DFT results

Calculations on K3Ca2WO6 (space group C2/m) with r2SCAN+U yield an electron effective mass for density of states calculations of 3.5 m0, an electron effective density of states (Nc) at 300 K of 1.7e+20 cm^-3, an energy separation to the next conduction band of the same spin of 0.14 eV, a DOS effective mass m*_DOS (holes) of 24 m0, an effective valence band density of states (300 K) of 2.9e+21 cm^-3 and an energy offset ΔE to the next same-spin valence band of 2.22 eV.
With r2SCAN+rVV10, we obtain for monoclinic C15H20O2 (space group Cc, #9) an electron effective mass for density of states calculations of 12 m0, an electron effective density of states (Nc) at 300 K of 1e+21 cm^-3, an energy of the next conduction band above the lowest one of 0.00 eV, a mh* of 12 m0, a DOS effective mass m*_DOS (holes) of 7.9 m0 and an effective valence band density of states (300 K) of 5.6e+20 cm^-3.
With r2SCAN+U, we obtain for Na5CoO2(CO3) (space group P2) an electron effective mass for density of states calculations of 2.4 m0, an electron effective density of states (Nc) at 300 K of 9.5e+19 cm^-3, an energy separation to the next conduction band of the same spin of 0.21 eV, a mh* of 19 m0, a DOS effective mass m*_DOS (holes) of 14 m0 and an effective valence band density of states (300 K) of 1.2e+21 cm^-3.
With DFT (r2SCAN), we obtain for cubic KNbO3 an electron effective mass for density of states calculations of 2.0 m0, an electron effective density of states (Nc) at 300 K of 7e+19 cm^-3, an energy of the next conduction band above the lowest one of 0.00 eV, a mh* of 2.0 m0, a DOS effective mass m*_DOS (holes) of 7.6 m0 and an effective valence band density of states (300 K) of 5.2e+20 cm^-3.
Calculations on triclinic C5H8N4O6 (space group P-1, #2) with r2SCAN+rVV10 yield an electron effective mass for density of states calculations of 3.6 m0, an electron effective density of states (Nc) at 300 K of 1.7e+20 cm^-3, an energy of the next conduction band above the lowest one of 0.12 eV, a mh* of 6.0 m0, a DOS effective mass m*_DOS (holes) of 5.2 m0 and an effective valence band density of states (300 K) of 3e+20 cm^-3.
With r2SCAN+rVV10, we obtain for monoclinic TeSe2 (space group C2, #5) an electron effective mass for density of states calculations of 0.25 m0, an electron effective density of states (Nc) at 300 K of 3.2e+18 cm^-3, an energy of the next conduction band above the lowest one of 1.56 eV, a mh* of 0.31 m0, a DOS effective mass m*_DOS (holes) of 1.9 m0 and an effective valence band density of states (300 K) of 6.7e+19 cm^-3.
With DFT (r2SCAN), we obtain for monoclinic NaBaPdF6 (space group C2, #5) an electron effective mass for density of states calculations of 14 m0, an electron effective density of states (Nc) at 300 K of 1.2e+21 cm^-3, an energy separation to the next conduction band of the same spin of 3.71 eV, an absolute energy difference between the majority- and minority-spin conduction band edges of 0.47 eV, a mh* of 21 m0 and a DOS effective mass m*_DOS (holes) of 12 m0.
With DFT (r2SCAN), we obtain for trigonal Li2CeAs2 (space group P-3m1, #164) an electron effective mass for density of states calculations of 19 m0, an electron effective density of states (Nc) at 300 K of 2.2e+21 cm^-3, an energy of the next conduction band above the lowest one of 0.04 eV, a mh* of 1.5 m0, a DOS effective mass m*_DOS (holes) of 5.9 m0 and an effective valence band density of states (300 K) of 3.6e+20 cm^-3.
Calculations on monoclinic La2Ti2SiO9 (space group C2/m, #12) with DFT (r2SCAN) yield an electron effective mass for density of states calculations of 7.6 m0, an electron effective density of states (Nc) at 300 K of 5.2e+20 cm^-3, an energy of the next conduction band above the lowest one of 0.27 eV, a mh* of 4.2 m0, a DOS effective mass m*_DOS (holes) of 6.1 m0 and an effective valence band density of states (300 K) of 3.8e+20 cm^-3.
With r2SCAN+rVV10, we obtain for triclinic C13H14O3 (space group P-1, #2) an electron effective mass for density of states calculations of 4.2 m0, an electron effective density of states (Nc) at 300 K of 2.2e+20 cm^-3, an energy of the next conduction band above the lowest one of 0.35 eV, a mh* of 32 m0, a DOS effective mass m*_DOS (holes) of 17 m0 and an effective valence band density of states (300 K) of 1.7e+21 cm^-3.
Calculations on triclinic AsS2 (space group P-1, #2) with r2SCAN+rVV10 yield an electron effective mass for density of states calculations of 1.5 m0, an electron effective density of states (Nc) at 300 K of 4.8e+19 cm^-3, an energy of the next conduction band above the lowest one of 0.23 eV, a mh* of 0.73 m0, a DOS effective mass m*_DOS (holes) of 2.5 m0 and an effective valence band density of states (300 K) of 9.7e+19 cm^-3.
Calculations on rhombohedral CaBi2PtO6 (space group R3, #146) with DFT (r2SCAN) yield an electron effective mass for density of states calculations of 1.7 m0, an electron effective density of states (Nc) at 300 K of 5.3e+19 cm^-3, an energy of the next conduction band above the lowest one of 0.80 eV, a mh* of 2.4 m0, a DOS effective mass m*_DOS (holes) of 2.5 m0 and an effective valence band density of states (300 K) of 1e+20 cm^-3.
Calculations on Cs4AtBr3 (space group Cmmm) with r2SCAN+rVV10 yield an electron effective mass for density of states calculations of 0.36 m0, an electron effective density of states (Nc) at 300 K of 5.3e+18 cm^-3, an energy of the next conduction band above the lowest one of 0.50 eV, a mh* of 3.2 m0, a DOS effective mass m*_DOS (holes) of 5.0 m0 and an effective valence band density of states (300 K) of 2.8e+20 cm^-3.
With r2SCAN+rVV10, we obtain for Na3VSe4 (space group P-43m) an electron effective mass for density of states calculations of 5.6 m0, an electron effective density of states (Nc) at 300 K of 3.3e+20 cm^-3, an energy of the next conduction band above the lowest one of 0.00 eV, a mh* of 4.3 m0, a DOS effective mass m*_DOS (holes) of 8.0 m0 and an effective valence band density of states (300 K) of 5.7e+20 cm^-3.
Calculations on monoclinic C13H14FNO7S (space group P2_1, #4) with r2SCAN+rVV10 yield an electron effective mass for density of states calculations of 8.6 m0, an electron effective density of states (Nc) at 300 K of 6.3e+20 cm^-3, an energy of the next conduction band above the lowest one of 0.00 eV, a mh* of 48 m0, a DOS effective mass m*_DOS (holes) of 16 m0 and an effective valence band density of states (300 K) of 1.5e+21 cm^-3.
Calculations on KTP-type AgTiO(PO4) with DFT (r2SCAN) yield an electron effective mass for density of states calculations of 11 m0, an electron effective density of states (Nc) at 300 K of 8.6e+20 cm^-3, an energy of the next conduction band above the lowest one of 0.00 eV, a mh* of 8.1 m0, a DOS effective mass m*_DOS (holes) of 8.6 m0 and an effective valence band density of states (300 K) of 6.3e+20 cm^-3.
With r2SCAN+U, we obtain for cubic ordered Na0.25Li0.75NiF3 (space group Im-3, #204) an electron effective mass for density of states calculations of 14 m0, an electron effective density of states (Nc) at 300 K of 1.3e+21 cm^-3, an energy separation to the next conduction band of the same spin of 0.00 eV, a mh* of 6.0 m0, a DOS effective mass m*_DOS (holes) of 11 m0 and an effective valence band density of states (300 K) of 9.7e+20 cm^-3.
Calculations on tetragonal RaMg2H6 (space group P4/mmm, #123) with DFT (r2SCAN) yield an electron effective mass for density of states calculations of 0.40 m0, an electron effective density of states (Nc) at 300 K of 6.4e+18 cm^-3, an energy of the next conduction band above the lowest one of 1.33 eV, a mh* of 0.78 m0, a DOS effective mass m*_DOS (holes) of 1.3 m0 and an effective valence band density of states (300 K) of 3.6e+19 cm^-3.
With r2SCAN+rVV10, we obtain for monoclinic Cs2Tb2HfTe6 (space group C2/m, #12) an electron effective mass for density of states calculations of 0.89 m0, an electron effective density of states (Nc) at 300 K of 2.1e+19 cm^-3, an energy of the next conduction band above the lowest one of 0.22 eV, a mh* of 0.46 m0, a DOS effective mass m*_DOS (holes) of 1.1 m0 and an effective valence band density of states (300 K) of 3.1e+19 cm^-3.
With r2SCAN+U, we obtain for CuCr2O4 (space group I41/amd) an electron effective mass for density of states calculations of 5.3 m0, an electron effective density of states (Nc) at 300 K of 3.1e+20 cm^-3, an energy separation to the next conduction band of the same spin of 0.29 eV, an absolute energy difference between the majority- and minority-spin conduction band edges of 2.19 eV, a mh* of 3.5 m0 and a DOS effective mass m*_DOS (holes) of 7.1 m0.
With r2SCAN+U+rVV10, we obtain for monoclinic RbMgVBr6 (space group C2, #5) an electron effective mass for density of states calculations of 4.7 m0, an electron effective density of states (Nc) at 300 K of 2.5e+20 cm^-3, an energy separation to the next conduction band of the same spin of 1.26 eV, an absolute energy difference between the majority- and minority-spin conduction band edges of 1.25 eV, a mh* of 13 m0 and a DOS effective mass m*_DOS (holes) of 9.4 m0.
With r2SCAN+U+rVV10, we obtain for triclinic KAg2MnBr6 (space group P1, #1) an electron effective mass for density of states calculations of 7.8 m0, an electron effective density of states (Nc) at 300 K of 5.4e+20 cm^-3, an energy separation to the next conduction band of the same spin of 3.30 eV, a mh* of 2.0 m0, a DOS effective mass m*_DOS (holes) of 5.3 m0 and an effective valence band density of states (300 K) of 3.1e+20 cm^-3.
Calculations on tetragonal NiIrSbO6 (space group P4_2nm, #102) with r2SCAN+U yield an electron effective mass for density of states calculations of 5.2 m0, an electron effective density of states (Nc) at 300 K of 3e+20 cm^-3, an energy separation to the next conduction band of the same spin of 0.13 eV, a mh* of 6.7 m0, a DOS effective mass m*_DOS (holes) of 7.2 m0 and an effective valence band density of states (300 K) of 4.9e+20 cm^-3.
Calculations on triclinic ZnCr2VO6 (space group P1, #1) with r2SCAN+U yield an electron effective mass for density of states calculations of 6.1 m0, an electron effective density of states (Nc) at 300 K of 3.7e+20 cm^-3, an energy separation to the next conduction band of the same spin of 0.14 eV, an absolute energy difference between the majority- and minority-spin conduction band edges of 0.72 eV, a mh* of 5.5 m0 and a DOS effective mass m*_DOS (holes) of 7.1 m0.
Calculations on triclinic C8H10O4 (space group P-1, #2) with r2SCAN+rVV10 yield an electron effective mass for density of states calculations of 3.3 m0, an electron effective density of states (Nc) at 300 K of 1.5e+20 cm^-3, an energy of the next conduction band above the lowest one of 2.35 eV, a mh* of 4.7 m0, a DOS effective mass m*_DOS (holes) of 7.8 m0 and an effective valence band density of states (300 K) of 5.4e+20 cm^-3.
Calculations on β-TiBr3 (space group P6_3/mcm, #193) with r2SCAN+U+rVV10 yield an electron effective mass for density of states calculations of 14 m0, an electron effective density of states (Nc) at 300 K of 1.3e+21 cm^-3, an energy separation to the next conduction band of the same spin of 0.00 eV, a mh* of 2.7 m0, a DOS effective mass m*_DOS (holes) of 5.9 m0 and an effective valence band density of states (300 K) of 3.6e+20 cm^-3.
With DFT (r2SCAN), we obtain for triclinic Ag3RuO4 (space group P-1, #2) an electron effective mass for density of states calculations of 2.7 m0, an electron effective density of states (Nc) at 300 K of 1.1e+20 cm^-3, an energy separation to the next conduction band of the same spin of 0.00 eV, a mh* of 27 m0, a DOS effective mass m*_DOS (holes) of 7.6 m0 and an effective valence band density of states (300 K) of 5.2e+20 cm^-3.
Calculations on rhombohedral ZnAlAsS (space group R3m, #160) with DFT (r2SCAN) yield an electron effective mass for density of states calculations of 0.20 m0, an electron effective density of states (Nc) at 300 K of 2.3e+18 cm^-3, an energy of the next conduction band above the lowest one of 1.50 eV, a mh* of 0.54 m0, a DOS effective mass m*_DOS (holes) of 1.3 m0 and an effective valence band density of states (300 K) of 3.7e+19 cm^-3.
Calculations on monoclinic TlBeCrTe3 (space group P2_1/m, #11) with r2SCAN+rVV10 yield an electron effective mass for density of states calculations of 5.1 m0, an electron effective density of states (Nc) at 300 K of 2.9e+20 cm^-3, an energy separation to the next conduction band of the same spin of 0.00 eV, a mh* of 0.65 m0, a DOS effective mass m*_DOS (holes) of 1.6 m0 and an effective valence band density of states (300 K) of 5e+19 cm^-3.
With r2SCAN+rVV10, we obtain for monoclinic YCl3·6H2O (space group P2/c, #13) an electron effective mass for density of states calculations of 0.49 m0, an electron effective density of states (Nc) at 300 K of 8.7e+18 cm^-3, an energy of the next conduction band above the lowest one of 0.43 eV, a mh* of 13 m0, a DOS effective mass m*_DOS (holes) of 16 m0 and an effective valence band density of states (300 K) of 1.5e+21 cm^-3.
With r2SCAN+rVV10, we obtain for CH6N8O5 (space group P21/m) an electron effective mass for density of states calculations of 24 m0, an electron effective density of states (Nc) at 300 K of 2.9e+21 cm^-3, an energy of the next conduction band above the lowest one of 0.00 eV, a mh* of 24 m0, a DOS effective mass m*_DOS (holes) of 14 m0 and an effective valence band density of states (300 K) of 1.3e+21 cm^-3.
With r2SCAN+rVV10, we obtain for (C4H8N10)Cl2·2H2O (space group P-1) an electron effective mass for density of states calculations of 12 m0, an electron effective density of states (Nc) at 300 K of 9.8e+20 cm^-3, an energy of the next conduction band above the lowest one of 2.21 eV, a mh* of 4.0 m0, a DOS effective mass m*_DOS (holes) of 6.2 m0 and an effective valence band density of states (300 K) of 3.9e+20 cm^-3.